First-principles data

With r2SCAN, we obtain for H-type La2Si2O7 a directionally averaged linear thermal expansion coefficient α_L at 1000 K of 12.2 ×10⁻⁶ K⁻¹.

With r2SCAN, we obtain for MoRhPt6 (space group C2/m) a molybdenum electric field gradient (V_zz) of 2.03 ×10²¹ V/m², a Mo-site field-gradient asymmetry parameter of 0.86, a Mo NQCC (absolute value) of 1.08 MHz, a highest Mo NQR frequency of 0.293 MHz, a rhodium electric field gradient (V_zz) of 3.26 ×10²¹ V/m² and a Rh-site field-gradient asymmetry parameter of 0.81.

With r2SCAN, we obtain for Ni3Rh2 (space group R-3m) a product of resistivity and electron mean free path along the least favourable axis of 8.82 ×10⁻¹⁶ Ω m² and a spin polarization of the current of 18 %.

With r2SCAN, we obtain for ScRuPdZn (space group Pmmm) a distance between the nearest palladium and zinc atoms of 2.68 Å and a distance between the nearest scandium and ruthenium atoms of 2.68 Å.

With PBEsol, we obtain for Ge2BO3Br (space group P321) (remark: doubtful) an average electron effective mass of 1.08 m_0.

With r2SCAN, we obtain for MgZr4Ag (space group P4/mmm) (remark: doubtful) a λ_e-ph of 0.724.

With r2SCAN, we obtain for UReB3(0001) (space group P63/mmc) a specific surface energy of 2.9 J/m².

With r2SCAN, we obtain for HfNiRhCu (space group Pmmm) a distance between the nearest hafnium and rhodium atoms of 2.65 Å and a distance between the nearest nickel and copper atoms of 2.65 Å.